Computed values

Calculations on AuBi [Cmcm] with r2SCAN meta-GGA (remark: elastically unstable) yield an elastic stiffness C11 of 105 GPa, an elastic stiffness C12 of 65.6 GPa, an elastic stiffness C13 of 82.8 GPa, an elastic stiffness C22 of 134 GPa, an elastic stiffness C23 of 79.0 GPa and an elastic stiffness C33 of 104 GPa.
Calculations on Ba₂Pt₆GaSb [C2/m] with r2SCAN meta-GGA yield an elastic stiffness C44 of 46.0 GPa, an elastic stiffness C55 of 28.4 GPa, an elastic stiffness C66 of 34.7 GPa, an elastic stiffness C15 of -4.6 GPa, an elastic stiffness C25 of -13.7 GPa and an elastic stiffness C35 of -3.4 GPa.
Calculations on CaMg₃Zn [P2₁/m] with r2SCAN meta-GGA yield an elastic stiffness C11 of 59.0 GPa, an elastic stiffness C12 of 33.6 GPa, an elastic stiffness C13 of 18.7 GPa, an elastic stiffness C22 of 36.5 GPa, an elastic stiffness C23 of 31.2 GPa and an elastic stiffness C33 of 67.1 GPa.
With r2SCAN meta-GGA, we obtain for TaNb₂W₂ [Cmcm] an elastic stiffness C44 of 85.5 GPa, an elastic stiffness C55 of 39.6 GPa and an elastic stiffness C66 of 47.6 GPa.
Calculations on YIrF7 [P21/c] with r2SCAN meta-GGA yield an elastic stiffness C46 of -20.7 GPa.
Calculations on In2SbP [P-4m2] with r²SCAN+rVV10 yield an elastic stiffness C11 of 98.5 GPa, an elastic stiffness C12 of 25.0 GPa, an elastic stiffness C13 of 44.0 GPa, an elastic stiffness C33 of 80.4 GPa, an elastic stiffness C44 of 33.6 GPa and an elastic stiffness C66 of 17.7 GPa.
With r²SCAN+U, we obtain for Cr₃Ti(PO₄)₆ [P1] an elastic stiffness C44 of 46.4 GPa, an elastic stiffness C55 of 44.2 GPa, an elastic stiffness C66 of 64.1 GPa, an elastic stiffness C14 of -3.1 GPa, an elastic stiffness C15 of 4.2 GPa and an elastic stiffness C16 of -2.2 GPa.
Calculations on La₂SnO₅ [Pbam] with r2SCAN meta-GGA yield an elastic stiffness C11 of 201 GPa, an elastic stiffness C12 of 110 GPa, an elastic stiffness C13 of 106 GPa, an elastic stiffness C22 of 263 GPa, an elastic stiffness C23 of 128 GPa and an elastic stiffness C33 of 325 GPa.
With r2SCAN meta-GGA, we obtain for Ba₇Al(BO₃)₆ [R3̄] an elastic stiffness C11 of 98.2 GPa, an elastic stiffness C12 of 40.2 GPa, an elastic stiffness C13 of 57.2 GPa, an elastic stiffness C33 of 131 GPa, an elastic stiffness C44 of 25.3 GPa and an elastic stiffness C14 of -0.3 GPa.
With r2SCAN meta-GGA, we obtain for Nb₂InB [P6₃/mmc] an elastic stiffness C11 of 267 GPa, an elastic stiffness C12 of 103 GPa, an elastic stiffness C13 of 93.4 GPa, an elastic stiffness C33 of 261 GPa and an elastic stiffness C44 of 108 GPa.
Calculations on Cu₂Ga₂TeS₃ [C2] with r2SCAN meta-GGA yield an elastic stiffness C11 of 123 GPa, an elastic stiffness C12 of 60.5 GPa, an elastic stiffness C13 of 44.1 GPa, an elastic stiffness C22 of 104 GPa, an elastic stiffness C23 of 59.2 GPa and an elastic stiffness C33 of 120 GPa.
Calculations on CrAmO₆ [C2] with r²SCAN+rVV10 yield an elastic stiffness C11 of 45.1 GPa, an elastic stiffness C12 of 46.8 GPa, an elastic stiffness C13 of 8.4 GPa, an elastic stiffness C22 of 223 GPa, an elastic stiffness C23 of 19.6 GPa and an elastic stiffness C33 of 31.2 GPa.
Calculations on CaLa₂VO₆ [P2₁/c] with r²SCAN+U yield an elastic stiffness C44 of 70.8 GPa, an elastic stiffness C55 of 67.5 GPa, an elastic stiffness C66 of 76.8 GPa, an elastic stiffness C15 of -1.2 GPa, an elastic stiffness C25 of 12.5 GPa and an elastic stiffness C35 of -15.8 GPa.
Calculations on Y₂RuSi₂ [C2/m] with r2SCAN meta-GGA yield an elastic stiffness C44 of 73.0 GPa, an elastic stiffness C55 of 55.1 GPa, an elastic stiffness C66 of 85.8 GPa, an elastic stiffness C15 of -14.4 GPa, an elastic stiffness C25 of -3.6 GPa and an elastic stiffness C35 of 8.4 GPa.
With r2SCAN meta-GGA, we obtain for CaZn₃ [Pnma] an elastic stiffness C11 of 91.8 GPa, an elastic stiffness C12 of 36.1 GPa, an elastic stiffness C13 of 40.6 GPa, an elastic stiffness C22 of 106 GPa, an elastic stiffness C23 of 31.6 GPa and an elastic stiffness C33 of 84.8 GPa.
Calculations on Mo3Al2GeSi3 [C2] with r2SCAN meta-GGA yield an elastic stiffness C44 of 135 GPa, an elastic stiffness C55 of 120 GPa, an elastic stiffness C66 of 154 GPa, an elastic stiffness C15 of 2.9 GPa, an elastic stiffness C25 of -2.8 GPa and an elastic stiffness C35 of 6.8 GPa.
Calculations on MnP4O12 [P21] with r²SCAN+U yield an elastic stiffness C46 of -3.5 GPa.
Calculations on Sr₂MgCu₃Sn₄ [P4̄m2] with r2SCAN meta-GGA yield an elastic stiffness C11 of 92.3 GPa, an elastic stiffness C12 of 32.2 GPa, an elastic stiffness C13 of 47.7 GPa, an elastic stiffness C33 of 92.1 GPa, an elastic stiffness C44 of 32.9 GPa and an elastic stiffness C66 of 32.5 GPa.
Calculations on BiMg₂GaO₆ [R3] with r2SCAN meta-GGA yield an elastic stiffness C11 of 293 GPa, an elastic stiffness C12 of 118 GPa, an elastic stiffness C13 of 96.7 GPa, an elastic stiffness C33 of 271 GPa, an elastic stiffness C44 of 83.4 GPa and an elastic stiffness C14 of 7.6 GPa.
Calculations on BaMg2Ga2N4 [Cm] with r2SCAN meta-GGA yield an elastic stiffness C46 of -2.5 GPa.
Calculations on Sr₂BiNiO₆ [P2₁/c] with r²SCAN+U yield an elastic stiffness C44 of 72.4 GPa, an elastic stiffness C55 of 57.8 GPa, an elastic stiffness C66 of 69.9 GPa, an elastic stiffness C15 of -19.9 GPa, an elastic stiffness C25 of 2.2 GPa and an elastic stiffness C35 of -14.2 GPa.
With r2SCAN meta-GGA, we obtain for Y4GeAs2S [P2/m] an elastic stiffness C11 of 150 GPa, an elastic stiffness C12 of 41.8 GPa, an elastic stiffness C13 of 49.7 GPa, an elastic stiffness C22 of 141 GPa, an elastic stiffness C23 of 53.6 GPa and an elastic stiffness C33 of 135 GPa.
With r2SCAN meta-GGA, we obtain for Sr₂IrAuIn₄ [Amm2] an elastic stiffness C44 of 25.1 GPa, an elastic stiffness C55 of 24.7 GPa and an elastic stiffness C66 of 52.0 GPa.
With r²SCAN+U, we obtain for Mg₂TaVO₆ [R3] an elastic stiffness C11 of 327 GPa, an elastic stiffness C12 of 137 GPa, an elastic stiffness C13 of 117 GPa, an elastic stiffness C33 of 307 GPa, an elastic stiffness C44 of 71.2 GPa and an elastic stiffness C14 of 9.3 GPa.